[DFT (PBE)] BaZrNi₈Sn₂ (Cmmm, no. 65): cell volume = 380.6 Å³, number of formula units Z = 2
[PBE+D3(BJ)] cubic perovskite CsPbF₃: cell volume (Z = 1) = 114.9 Å³
[rVV10] zinc-blende CdS (F-43m): cell volume = 209.8 Å³, number of atoms in the cell = 8, volume per atom = 26.23 Å³
[DFT (PBEsol)] Ni3PdTi4 (Cm): cell volume = 216.7 Å³, number of atoms in the cell = 16
[DFT (PBEsol)] Bi₂CuSn (Pm, no. 6): cell volume (Z = 1) = 102.1 Å³
[PET-OMat-S (machine-learned potential)] Tm₂Pd₂In (P4/mbm, no. 127): cell volume (10 atoms) = 216.0 Å³
[DFT (PBEsol)] Sc₃₁PdAg₃₂ (Im3̄m, no. 229): cell volume (128 atoms) = 2456 Å³
[DFT (PBEsol)] Sn₂CSi₅ (Cmm2, no. 35): cell volume (Z = 2) = 323.0 Å³, volume per atom = 20.19 Å³
[r2SCAN meta-GGA] CuSnSb (P3m1): cell volume = 70.55 Å³, number of formula units Z = 1
[DFT (PBE)] cubic perovskite BaTiO₃: cell volume (Z = 1) = 64.98 Å³
[HSE06 hybrid DFT] VCoGe (Pnma, no. 62): cell volume = 148.5 Å³, number of atoms in the cell = 12
[DFT-LDA] TiWPtAl₃ (Amm2, no. 38): cell volume = 175.1 Å³, number of formula units Z = 2
[r²SCAN+D3(BJ)] Kr (Im3̄m, no. 229): cell volume = 94.88 Å³, number of atoms in the cell = 2, volume per atom = 47.44 Å³
[rev-vdW-DF2] HfZr2S6 (P-31m): cell volume = 200.1 Å³, number of atoms in the cell = 9
[r2SCAN meta-GGA] pyrite-type CuTe₂: cell volume (Z = 4) = 292.6 Å³
[PET-OMAD-S (machine-learned potential)] MgHgSe2 (Pm): cell volume = 109.6 Å³, number of formula units Z = 1
[DFT (PBEsol)] fcc Ir: cell volume = 56.11 Å³, number of atoms in the cell = 4
[DFT (PBE)] CsKPt (Pnma, no. 62): cell volume = 451.1 Å³, number of formula units Z = 4
[r2SCAN meta-GGA] Y₇Fe₁₄Co₈C (Fm3̄m, no. 225): cell volume (120 atoms) = 1861 Å³
[MACE-MPA-0 (machine-learned potential)] OsSe₂ (Pa3̄, no. 205): cell volume (12 atoms) = 214.8 Å³, volume per atom = 17.90 Å³
[DFT (PBEsol)] AlSe (I4/mmm): cell volume (8 atoms) = 157.8 Å³, volume per atom = 19.73 Å³
[r2SCAN meta-GGA] wurtzite CdSe: cell volume (4 atoms) = 115.5 Å³
[DFT (PBEsol)] MoW₂ (P3̄m1, no. 164): cell volume = 46.81 Å³, number of atoms in the cell = 3
[r2SCAN meta-GGA] Ta₃In (Pm3̄n, no. 223): cell volume (Z = 2) = 148.8 Å³, volume per atom = 18.60 Å³
[r2SCAN meta-GGA] TiInB (Cmcm, no. 63): cell volume (12 atoms) = 183.7 Å³, volume per atom = 15.31 Å³
[MACE-MPA-0 (machine-learned potential)] Pt₄NiAg (P4/mmm, no. 123): cell volume (Z = 1) = 91.46 Å³
[DFT (PBEsol)] CsMgAgSe₂ (Cmme, no. 67): cell volume (20 atoms) = 582.0 Å³
[r2SCAN meta-GGA] CoNi3Si2 (P21/m): cell volume (12 atoms) = 126.6 Å³
[r2SCAN meta-GGA] Sr₇Ag₂₄BeF₄₈ (Cm, no. 8): cell volume = 2627 Å³, number of formula units Z = 2
[DFT (PBE)] ScCr₄Mn (P3̄m1, no. 164): cell volume = 162.5 Å³, number of formula units Z = 2
[DFT (PBEsol)] RbGaH₄ (F4̄3m, no. 216): cell volume = 408.0 Å³, number of atoms in the cell = 24
[MACE-MPA-0 (machine-learned potential)] Ba₂Ca₂Hf₃TiO₁₂ (P4̄, no. 81): cell volume = 271.7 Å³, number of formula units Z = 1